V2S (space group P4/nmm, No. 129), (001) surface plane, outermost layer S, subsurface V by r2SCAN+rVV10 → E_cleav 36.6 meV/Å², half the trace of the surface stress tensor (tensile positive) 0.1 N/m
LiBH4·H2O (space group P21/c, No. 14), (100) surface plane, outermost layer H, subsurface H and H by r2SCAN+rVV10 → E_cleav 19.9 meV/Å², half the trace of the surface stress tensor (tensile positive) 0.1 N/m
β-InSe (space group P63/mmc), (0001) surface, ending in Se over In by r2SCAN+rVV10 → E_cleav 15.9 meV/Å², half the trace of the surface stress tensor (tensile positive) 0.1 N/m
MnGeS4 (space group C2/m, No. 12), (100) surface plane, outermost layer 2 S, subsurface MnGe by r2SCAN+rVV10 → E_cleav 19.9 meV/Å², half the trace of the surface stress tensor (tensile positive) 0.1 N/m
PtOF2 (space group Pca21, No. 29), (010) surface plane, outermost layer F, subsurface F and Pt by r2SCAN+rVV10 → E_cleav 21.5 meV/Å², half the trace of the surface stress tensor (tensile positive) 0.1 N/m
CrAsS4 (space group C2/m, No. 12), (100) surface plane, outermost layer 2 S, subsurface CrAs by r2SCAN+rVV10 → E_cleav 20.1 meV/Å², half the trace of the surface stress tensor (tensile positive) 0.1 N/m